When C6Cl6 (space group P21/c) is calculated with r2SCAN+D3(BJ)-ATM, the volume is 18.8 Å³/atom.
We ran HSE06 with spin–orbit coupling on electrons in orthorhombic AgAlSeS (space group I212121) and found that its Seebeck coefficient at 900 K (doping 1e+18 per cm³) is -439 μV/K, its Seebeck coefficient at 900 K (doping 1e+19 per cm³) is -246 μV/K and its Seebeck coefficient at 900 K (doping 1e+20 per cm³) is -92 μV/K.
When a dilute Zn solute in tetragonal Ba2Nb5O9 (space group P4/mmm) is calculated with r²SCAN (remark: it replaces Nb; with a chemical potential of -0.64 eV for the replaced atom), the heat of solution from its element is 1.41 eV.
When orthorhombic RbNaAl2(CN2)4 (space group P21212) is calculated with r²SCAN, the bulk modulus is 91 GPa.
We ran MACE-MPA-0 (machine-learned potential) on the (110) surface of Sr2Ca2Mg (space group I4/mmm) (11.7 Å film) and found that its surface energy is 0.38 J/m2.
When hexagonal Hf4CuAlN2 (space group P-6m2) is calculated with r²SCAN, the nearest neighbours (Hf–N) is 2.23 Å, the nearest neighbours (Hf–Cu) is 2.78 Å and the nearest neighbours (Hf–Al) is 2.93 Å.
We ran r²SCAN on cubic ScMgPdGa (space group F-43m) and found that its formation energy is -0.66 eV/atom.
When ScWB3 (space group Cmcm) is calculated with r²SCAN, the field gradient Vzz (Sc) is 1.01 ×10²¹ V/m², the field gradient's asymmetry (Sc) is 0.48, the quadrupole coupling size (Sc) is 5.37 MHz, the highest NQR line (Sc) is 1.12 MHz, the field gradient Vzz (W) is 18.3 ×10²¹ V/m² and the field gradient's asymmetry (W) is 0.95.
When trigonal Na2NiO2 (space group P-3m1) is calculated with PBEsol, the formation energy is -0.90 eV/atom.
When monoclinic K3Ca2RuO6 (space group C2/m) is calculated with r²SCAN, the energy above hull is 0.0 meV/atom, the cohesive energy is 4.59 eV/atom and the density is 3.74 g/cm³.
We ran HSE06 on F on the O site (F_O) in monoclinic lead fluoride sulfate (space group C2/c) (site (0.09, 0.36, 0.29), multiplicity 8, Wyckoff letter f) and found that its transition level above valence band (+1/-1) is 2.44 eV and its transition level below conduction band (+1/-1) is 2.62 eV.
When Sc3PdAu2 (space group P4/mmm) is calculated with r²SCAN (remark: metallic, and in good metals electrons carry most of the heat), the bulk over shear modulus is 3.11, the longitudinal sound speed is 4.26 km/s, the transverse sound speed is 2.02 km/s, the mean sound speed is 2.27 km/s, the Debye temperature is 254 K and the minimum lattice thermal conductivity is 0.65 W/(m K).
When hexagonal Y3CuIn3Ge2 (space group P-62m) is calculated with r²SCAN, the plasma frequency is 3.39 eV, the rms Fermi velocity is 4.92 ×10⁵ m/s, the resistivity times mean free path is 21.9 ×10⁻¹⁶ Ω m², the lowest plasma frequency is 3.29 eV, the highest plasma frequency is 3.43 eV and the resistivity times mean free path along best axis is 21.0 ×10⁻¹⁶ Ω m².
When Ca3Al3SbSi2O14 (space group P321) is calculated with r²SCAN, the rms displacement at 298 K (Si, c) is 0.070 Å, the rms displacement at 298 K (Si, perpendicular to c) is 0.074 Å, the rms displacement at 298 K (O, c) is 0.087 Å and the rms displacement at 298 K (O, perpendicular to c) is 0.098 Å.
We ran OFR2 on orthorhombic ordered Mg0.5Zn0.5Te (space group Pmc21) (+1.2% biaxial strain parallel to (100)) and found that its energy relative to the unstrained cell is 1.616 meV/atom and its mean in-plane stress, positive in tension is 1.006 GPa.
When tetragonal silicon diselenide (space group I-42d) is calculated with r2SCAN+rVV10, the electron density of states mass is 1.4 m_e, the effective density of conduction states at 300 K is 4.2e+19 per cm³, the distance to the next conduction band is 0.00 eV, the hole mass is 1.1 m_e, the hole density of states mass is 2.9 m_e and the effective density of valence states at 300 K is 1.2e+20 per cm³.
We ran r2SCAN with HSE06 band edges on MgSc on top of amorphous Al2O3 (remark: a learned potential made the glass; doubtful) and found that its hole barrier is 4.99 eV.
When monoclinic TlGa5I6 (space group C2/m) is calculated with r2SCAN+rVV10, the nearest neighbours (Ga–I) is 3.19 Å and the nearest neighbours (Tl–I) is 3.39 Å.
When trigonal ordered PbBr0.5Cl1.5 (space group P3m1) is calculated with r2SCAN+rVV10 shifted to the HSE06 gap, the refractive index at long wavelengths is 2.07, the electronic permittivity is 4.30, the refractive index at 589 nm is 2.15, the birefringence at long wavelengths is 0.114, the birefringence at 589 nm is 0.126 and the Abbe number is 19.
We ran r2SCAN+rVV10 on Zr2BrCl5 (space group Amm2) and found that its electron density of states mass is 4.6 m_e, its effective density of conduction states at 300 K is 2.4e+20 per cm³, its distance to the next conduction band is 0.09 eV, its hole mass is 0.29 m_e, its hole density of states mass is 4.8 m_e and its effective density of valence states at 300 K is 2.6e+20 per cm³.
We ran HSE06 on In3SbTe2 (space group I4/mmm) and found that its theoretical band gap with spin-orbit coupling is 0.00 eV.
When MgCdSe2 (space group Pc) is calculated with r2SCAN+rVV10, the elastic constant (C46) is 2.7 GPa.
When rhombohedral Ti2Sn(PO4)3 (space group R-3c) is calculated with r2SCAN+U, the elastic constant (C11) is 207 GPa, the elastic constant (C12) is 91.7 GPa, the elastic constant (C13) is 97.0 GPa, the elastic constant (C33) is 221 GPa, the elastic constant (C44) is 62.1 GPa and the elastic constant (C14) is -6.2 GPa.
When monoclinic Sr3Fe2WO9 (space group C2/m) is calculated with HSE06, the theoretical band gap is 2.80 eV.